First-principles data

Q: What does r2SCAN+rVV10 give for LiOH (space group P4/nmm, No. 129)?
A: The E_exf per unit area is 20.1 meV/Å^2.

Task: estimate the r2SCAN+rVV10 result for TaO2I (space group Cmcm, No. 63).
Answer: E_exf per unit area 17.0 meV/Å^2

Q: What does r2SCAN+rVV10 give for SnLaI (space group P-3m1, No. 164)?
A: The E_exf per unit area is 11.9 meV/Å^2.

Q: What does r2SCAN+rVV10 give for SbSeI (space group C2/m, No. 12)?
A: The E_exf per unit area is 14.5 meV/Å^2.

Task: estimate the r2SCAN+rVV10 result for Nb2O2BrF5 (space group P1, No. 1).
Answer: E_exf per unit area 8.9 meV/Å^2 and EA of the isolated monolayer 6.41 eV

Task: estimate the vdW-DF3-opt2 result for MgOHCl (space group P2_1/m, No. 11).
Answer: E_exf per unit area 25.7 meV/Å^2

Task: estimate the r2SCAN+rVV10 result for BeHF (space group C2/m).
Answer: E_exf per unit area 9.3 meV/Å^2

Q: What does r2SCAN+rVV10 give for SiAs2 (space group P-42_1m, No. 113)?
A: The E_exf per unit area is 22.5 meV/Å^2.